Within HSE06 hybrid DFT, the (111) face of Rb2ReCl6 (No. 225) (5.7 Å thick film) (remark: not the ground state) is found to have a maximum atom-resolved spin moment of 2.127 μB.
EuPd3B (Pm-3m) was studied in HSE06 hybrid DFT, where its DOS near EF (about ±0.2 eV) equals 0.637 states/eV per atom, its spin polarization near the Fermi level equals 9.69 %, its single-crystal elastic constant C11 equals 138.0 GPa, its single-crystal elastic constant C12 equals 111.1 GPa, its single-crystal elastic constant C44 equals -23.30 GPa and its maximum atom-resolved spin moment equals 6.940 μB.
Within GAM, the (010) face of ScAgSnS3 (No. 63) (13.7 Å thick film) (remark: doubtful: it includes the strain energy of another functional's geometry) is found to have a γ_surf of 0.12 J/m^2.
Y10IrSb5 (No. 26) was studied in r2SCAN+rVV10, where its total spin magnetization with SOC equals 2.26 μB per formula unit.
Within r2SCAN meta-GGA, CuZnS2 (No. 160) is found to have an average volume per atom of 18.4 Å³/atom.
NiPd2Cu6 (C2/m) was studied in r2SCAN meta-GGA, where its absolute value of eQV_zz/h at the palladium nucleus equals 31.9 MHz and its highest pure quadrupole resonance frequency of palladium equals 8.67 MHz.
HgZnSn2Sb4 (I-4) was studied in r2SCAN+rVV10, where its average volume per atom equals 32.8 Å³/atom.
Within HSE06 hybrid DFT, a magnesium–magnesium defect pair (Mg_Ti–Mg_Ti) in rutile titanium(IV) oxide (remark: sensitive to the host's soft mode; the host may rearrange around Mg_Ti–Mg_Ti(0); shallow levels aren't counted) is found to have a maximum stable defect charge q of 0 e.
Ag5Sn (P-62m) (+1% biaxial strain in the (0001) plane) was studied in PET-OMat-S (machine-learned potential), where its E_strained − E_unstrained equals 1.390 meV per atom and its ⟨σ∥⟩ (tension positive) equals 1.154 GPa.
Within HSE06 hybrid DFT, PdAgO2 (No. 47) (biaxially strained by +2% in the (001) plane, cell otherwise fixed) is found to have a computed band gap of 0.00 eV.
Within r2SCAN+U+rVV10, Cs3Na3MnCl8 (No. 166) is found to have an on-site magnetic moment m_Mn of 4.54 μB.
Fe2Pt8Zn (No. 12) was studied in r2SCAN meta-GGA, where its first-neighbor distance r(Fe–Pt) equals 2.63 Å and its first-neighbor distance r(Pt–Zn) equals 2.68 Å.
Within r2SCAN meta-GGA, Al2IrO6 (No. 136) (remark: without LO-TO splitting) is found to have a maximum zone-center phonon frequency (no LO-TO splitting) of 821 cm-1.
CdSnSbAs (No. 160) was studied in r2SCAN+rVV10, where its average volume per atom equals 31.1 Å³/atom.
The (100) face of Ca3Ni4Ga4 (No. 217) (terminated by 2 Ni, with 2 Ga beneath) was studied in r2SCAN meta-GGA, where its vacuum work function equals 4.35 eV.
Within DFT-LDA, Ta3Ge5As (No. 5) is found to have a formation enthalpy of -0.30 eV per atom.
Hf6Rh8NiPt (No. 139) was studied in r2SCAN-L, where its computed band gap equals 0.00 eV.
TlFeO3 (No. 62) was studied in HSE06 hybrid DFT, where its computed band gap equals 1.50 eV.
Within r2SCAN+rVV10, CaAgBi2 (No. 129) is found to have a bulk modulus B0 of 49 GPa.
Ba2LaAlO5 (No. 57) was studied in r2SCAN+U, at the ground state's structure, where its estimated depth of the Ce³⁺ 5d level below the conduction band edge equals 0.57 eV.
Within r2SCAN meta-GGA, NbFe4In (No. 216) (remark: metallic, and in good metals electrons carry most of the heat) is found to have a Pugh's ductility index (B/G) of 1.78, a P-wave velocity VP of 5.62 km/s, a transverse sound velocity of 3.18 km/s, a Debye-averaged speed of sound of 3.54 km/s, a characteristic Debye temperature Θ of 438 K and a minimum lattice thermal conductivity κ_min of 1.2 W m⁻¹ K⁻¹.
Within DFT (PBEsol), Ag2SiSe3 (No. 36) is found to have a lowest zone-centre optic mode frequency (negative when imaginary) of 23.63 cm-1.
F on S's site in Cu2ZnSiSe2S2 (C2) was studied in HSE06 hybrid DFT, where its ε(−1/+1) − Ev equals 1.54 eV and its Ec − ε(−1/+1) equals 0.52 eV.
Within r2SCAN meta-GGA, Fe2WAl (No. 123) is found to have a Fe spin moment magnitude (with SOC) of 2.13 μB.